Computed values

With B3LYP, we obtain for MgBeSn2P4 in I-4 a magnetic moment of 0.00 μB per atom.

With r2SCAN meta-GGA, we obtain for a PdNi4(1 0 0) slab in C2/m (10.8 Å thick film) a magnetic moment of 0.69 μB per atom.

Calculations on Mn4Ta2O9 in P-3c1 with r2SCAN meta-GGA yield a magnetic moment of 0.00 μB per atom.

Calculations on AgAsSe3 in Pna21 with r2SCAN+rVV10 yield a magnetic moment of 0.00 μB per atom.

With HSE06 hybrid DFT, we obtain for V2W3O12 in Pbcn a magnetic moment of 0.24 μB per atom.

With vdW-DF-cx, we obtain for NaCdBi in F-43m a magnetic moment of 0.00 μB per atom.

Calculations on NiCoV4O12 in C2 with r2SCAN+U (remark: the magnetic order is undecided) yield a magnetic moment of 0.28 μB per atom.

With HSE06 hybrid DFT, we obtain for Zn8(NH2)3(OH)2F11 in Pm a magnetic moment of 0.00 μB per atom.

Calculations on Ac2AsP in P63/mmc with r2SCAN+rVV10 yield a magnetic moment of 0.00 μB per atom.

With HSE06 hybrid DFT, we obtain for a Co4NiIn5(1 1 0) slab in P4/mmm (8.7 Å thick film) a magnetic moment of 0.72 μB per atom.

With r2SCAN+U, we obtain for AgBiCo2F8 in Cmmm a magnetic moment of 0.00 μB per atom.

Calculations on CaMn2Sb2 in P-3m1 with r2SCAN+rVV10 yield a magnetic moment of 0.00 μB per atom.

With r2SCAN meta-GGA, we obtain for AgCrTiSe4 in Ima2 a magnetic moment of 0.00 μB per atom.

Calculations on RbK3Pa2Se6 in C2/m with r2SCAN+rVV10 yield a magnetic moment of 0.00 μB per atom.

Calculations on Mg8Sr3Er in P-4m2 with HSE06 hybrid DFT yield a magnetic moment of 0.18 μB per atom.

With r2SCAN meta-GGA, we obtain for Hf6Fe5Ga in Immm a magnetic moment of 0.00 μB per atom.

With r2SCAN meta-GGA, we obtain for Ba3MgPt2O9 in P63/mmc a magnetic moment of 0.13 μB per atom.

Calculations on LiTaO2 in R3m with r2SCAN meta-GGA yield a magnetic moment of 0.00 μB per atom.

With r2SCAN meta-GGA, we obtain for Cu2ZnCr8TiS16 in P-4m2 a magnetic moment of 0.86 μB per atom.

Calculations on Rb2YPuS4 in P2/m with r2SCAN+rVV10 yield a magnetic moment of 0.62 μB per atom.

With r2SCAN meta-GGA, we obtain for YAlN2 in I-42d a magnetic moment of 0.00 μB per atom.

With r2SCAN meta-GGA, we obtain for Y10HfN12 in I4/mmm (remark: the magnetic order is undecided) a magnetic moment of 0.02 μB per atom.

With r2SCAN meta-GGA, we obtain for melanothallite (Cu2OCl2) a magnetic moment of 0.00 μB per atom.

With rVV10, we obtain for MoVSeTe3 in P3m1 a magnetic moment of 0.15 μB per atom.